Computed values

* monoclinic K2AuBr4 (space group P2/m): DFT-HSE06 calculated minimum vertical gap between the valence and conduction bands 0.79 eV
* orthorhombic SnSi3O8 (space group Immm): DFT-r2SCAN hole effective mass (harmonic mean over directions) 1.341 m_0
* monoclinic SnSO4 (space group P21/m): r2SCAN, of the electrons alone, at long wavelengths refractive index anisotropy (Δn) 0.078, refractive index 1.828
* rhombohedral TaSeS (space group R3m): DFT-r2SCAN density ρ 7.60 g cm⁻³, energy above the lowest-energy combination of other phases 21 meV per atom, E_coh per atom 5.53 eV/atom, density of states at the Fermi level 0.56 per eV per atom
* B32 LiAl: DFT-r2SCAN mean atomic volume 15.9 Å³ per atom
* orthorhombic WMoGeSi (space group Pmm2): DFT-PBEsol polycrystalline Poisson's ratio ν (Hill average) 0.284, longitudinal sound velocity vl (polycrystalline) 5.835 km/s, polycrystalline transverse sound velocity 3.204 km/s, Debye temperature from elastic constants 430.3 K
* Cr7B10 (space group Cmmm), compare: elements: DFT-PBEsol PBEsol equilibrium volume 7.70 Å³ per atom, PBEsol formation enthalpy ΔHf at 0 K -0.496 eV/atom, highest PBEsol on-site magnetic moment 0.00 μB
* Zr5Pb3S (space group P63/mcm): r2SCAN with the coupling to phonons r2SCAN Sommerfeld coefficient 10.95 mJ/(mol K²)